DFT results

| Compound | Symmetry | Method | Result |
|---|---|---|---|
| monoclinic Eu2S4Si | No. 11 | HSE06 | calculated least direct gap 2.04 eV |
| monoclinic I4KRb2Tl | No. 10 | HSE06 | calculated least direct gap 4.28 eV; calculated band gap with spin-orbit coupling 3.87 eV; calculated least direct gap with spin-orbit coupling 3.89 eV |
| monoclinic Ba3MoO9Y2 | No. 15 | HSE06 | calculated least direct gap 3.42 eV; calculated band gap with spin-orbit coupling 3.38 eV |
| orthorhombic Co3K2S4 | No. 69 | HSE06 | calculated least direct gap 2.79 eV |
| LiTiVSe4 | Cm | HSE06 | calculated least direct gap 0.56 eV |
| orthorhombic AgSbTe | No. 62 | HSE06 | calculated least direct gap 0.15 eV |
| cubic Cl6TiTl2 | No. 225 | HSE06 | calculated least direct gap 3.23 eV; calculated band gap with spin-orbit coupling 2.97 eV; calculated least direct gap with spin-orbit coupling 3.22 eV |
| beta-NaO7P2Ti | - | HSE06 | calculated least direct gap 3.08 eV |